Computed values

* Ti-Ni-Cu compound Ti6NiCu (space group I4/mmm): DFT (r2SCAN) energy above hull 45 meV/atom, cohesive energy 4.69 eV/atom, states at Fermi level 0.78 per eV per atom, unenhanced Sommerfeld coefficient 14.64 mJ/(mol K²), density 5.50 g/cm³